Computed values

CuCoS2 in R-3m, (11-20) surface, 11.6 Å film / HISS / surface ionization potential (IP): 6.52 eV
(0 1 0) Pb5SSe2Te2 surface in C2/m, No. 12, t_film = 4.4 Å / HSE06 / surface ionization potential (IP): 5.01 eV
(1 1 0) CuInTeS surface in Cc, No. 9, terminated by Cu over S, from the bulk band edges / HSE06 / surface ionization potential (IP): 5.75 eV
(11-21) CdI2-type titanium(II) chloride surface, terminated by half a layer of Cl over half a layer of Ti, half a layer of Cl and Cl, from the bulk band edges / r2SCAN+U+rVV10 / surface ionization potential (IP): 4.95 eV
SrMgSi in Pnma, (001) surface, ending in Sr over Si, from the bulk band edges / r2SCAN / surface ionization potential (IP): 2.11 eV
ZnGa2VO6 (zinc gallium vanadium oxide) in C2/c, No. 15, (1 1 0)-oriented surface, terminated by O over O and V, from the bulk band edges / HSE06 / surface ionization potential (IP): 7.39 eV
MnRh2O4 in Fd-3m, (100) surface / r2SCAN+U / surface ionization potential (IP): 4.30 eV
SrSiAs2 in I-42d, (110) surface / r2SCAN+rVV10 / surface ionization potential (IP): 4.13 eV
(0001) BiSb3Te6 surface in R3m, No. 160, terminated by Te over Bi, from the bulk band edges / HSE06 / surface ionization potential (IP): 4.96 eV
FeAlF6 (iron aluminum fluoride) in R-3, No. 148, (10-14)-oriented surface, terminated by F over F and FeAlF2, from the bulk band edges / HSE06 / surface ionization potential (IP): 13.07 eV
AgZn2AlSe4 (silver zinc aluminum selenide) in I-42m, No. 121, (1 1 0)-oriented surface, terminated by AgAlSe2 over Se, from the bulk band edges / HSE06 / surface ionization potential (IP): 6.21 eV
two-layer pseudowollastonite (monocalcium silicate), (1 0 -1)-oriented surface / r2SCAN / surface ionization potential (IP): 7.08 eV